According to GFN1-xTB (tight binding), GeSi₅ [I-4m2] has a unit cell volume (Z = 2) of 268.2 Å³ and a volume per atom of 22.35 Å³.
At the DFT-r2SCAN level, SrPd₂SiAs [I4mm] shows a unit cell volume of 190.1 Å³, a number of atoms in the cell of 10 and a volume per atom of 19.01 Å³.